Simulation summary

r2SCAN+rVV10 gives ZnC$_{4}$N$_{4}$H$_{2}$S$_{6}$ (#60) an average QTAIM atomic volume of Zn of 13.3 Å^3, an average QTAIM atomic volume of C of 9.0 Å^3, an average QTAIM atomic volume of N of 13.4 Å^3, an average QTAIM atomic volume of H of 2.8 Å^3 and an average QTAIM atomic volume of S of 27.8 Å^3.

DFT (r2SCAN) gives ordered Hf$_{1.5}$Ti$_{0.5}$Ru (#123) an average QTAIM atomic volume of Hf of 15.8 Å^3, an average QTAIM atomic volume of Ti of 16.1 Å^3 and an average QTAIM atomic volume of Ru of 21.9 Å^3.

r2SCAN+rVV10 predicts that In1 P1 Sb1 Sr2 (#11) has an average QTAIM atomic volume of Sr of 21.5 Å^3, an average QTAIM atomic volume of In of 30.8 Å^3, an average QTAIM atomic volume of Sb of 51.3 Å^3 and an average QTAIM atomic volume of P of 37.7 Å^3.

r2SCAN+U+rVV10 predicts that the potassium molybdenum chloride K$_{2}$MoCl$_{6}$ (#12) has an average QTAIM atomic volume of K of 21.3 Å^3, an average QTAIM atomic volume of Mo of 12.2 Å^3 and an average QTAIM atomic volume of Cl of 29.8 Å^3.

DFT (r2SCAN) gives Li5Cu4P6 (Immm) an average QTAIM atomic volume of Li of 3.5 Å^3, an average QTAIM atomic volume of Cu of 13.9 Å^3 and an average QTAIM atomic volume of P of 23.0 Å^3.

DFT (r2SCAN) gives intermetallic Ta$_{2}$NbIr (#40) an average QTAIM atomic volume of Ta of 15.1 Å^3, an average QTAIM atomic volume of Nb of 14.4 Å^3 and an average QTAIM atomic volume of Ir of 23.4 Å^3.

DFT (r2SCAN) predicts that the strontium ruthenium oxide SrRu$_{2}$O$_{6}$ (#162) has an average QTAIM atomic volume of Sr of 17.6 Å^3, an average QTAIM atomic volume of Ru of 10.0 Å^3 and an average QTAIM atomic volume of O of 14.4 Å^3.

DFT (r2SCAN) predicts that intermetallic Cr$_{2}$FeIr$_{9}$ (#123) has an average QTAIM atomic volume of Cr of 8.7 Å^3, an average QTAIM atomic volume of Fe of 9.1 Å^3 and an average QTAIM atomic volume of Ir of 15.4 Å^3.

DFT (r2SCAN) gives the scandium hafnium titanium nitride Sc$_{2}$HfTiN$_{4}$ (#10) an average QTAIM atomic volume of Sc of 8.7 Å^3, an average QTAIM atomic volume of Hf of 10.5 Å^3, an average QTAIM atomic volume of Ti of 8.2 Å^3 and an average QTAIM atomic volume of N of 12.8 Å^3.

DFT (r2SCAN) gives Y2NiZn16 (R3m) an average QTAIM atomic volume of Y of 16.3 Å^3, an average QTAIM atomic volume of Ni of 14.6 Å^3 and an average QTAIM atomic volume of Zn of 15.1 Å^3.

DFT (r2SCAN) predicts that intermetallic TiRh$_{4}$Zn$_{2}$Sn (#123) has an average QTAIM atomic volume of Ti of 9.1 Å^3, an average QTAIM atomic volume of Rh of 17.3 Å^3, an average QTAIM atomic volume of Zn of 11.0 Å^3 and an average QTAIM atomic volume of Sn of 14.5 Å^3.

r2SCAN+U gives the zinc tungsten fluoride ZnWF$_{6}$ (#148) an average QTAIM atomic volume of Zn of 8.4 Å^3, an average QTAIM atomic volume of W of 11.2 Å^3 and an average QTAIM atomic volume of F of 14.3 Å^3.